Computed values

[DFT (PBE)] LaGaO3 (lanthanum gallate) (Imma, orthorhombic): unit-cell volume = 246.2 Å³, number of atoms in the cell = 20
[DFT (PBEsol)] Li2Ni3Ga (R-3m, rhombohedral): conventional cell volume (hexagonal axes) = 227.5 Å³, number of atoms in the cell = 18
[PET-MAD-S 1.6 (machine-learned potential)] In3AlN2P2 (Cm, monoclinic): unit cell volume = 299.4 Å³, number of formula units Z = 2
[DFT (r2SCAN)] TlBiO2 (P2/c, monoclinic): cell volume V = 171.5 Å³, number of atoms in the cell = 8
[PET-OMat-S (machine-learned potential)] AuZn3 (I4/mmm, tetragonal): volume of the conventional unit cell = 123.7 Å³, number of formula units Z = 2
[rMS-RPBEl] Ta3W5 (Im-3m, cubic): unit cell volume (16 atoms) = 262.6 Å³, volume per atom = 16.41 Å³
[r2SCAN+D4] Zr4OCl4 (R-3m, rhombohedral): volume of the conventional unit cell (hexagonal axes) = 1150 Å³, number of formula units Z = 6
[PET-MAD-S 1.6 (machine-learned potential)] La2PdCuZn4 (Amm2, orthorhombic): volume of the conventional unit cell = 311.1 Å³, number of atoms in the cell = 16
[DFT (r2SCAN)] CuCrS2 (copper chromium disulfide) (R3m, rhombohedral): cell volume (hexagonal axes, 12 atoms) = 196.1 Å³
[r2SCAN+rVV10] PrSbO4 (P21/c): cell volume = 321.8 Å³, number of atoms in the cell = 24
[DFT (PBEsol)] CuGaCl4 (Cmmm, orthorhombic): unit cell volume = 245.7 Å³, number of formula units Z = 2, volume per atom = 20.47 Å³
[r2SCAN+rVV10] Rb2Hg2PdBr8 (C2/m, monoclinic): unit cell volume = 808.3 Å³, number of formula units Z = 2, volume per atom = 31.09 Å³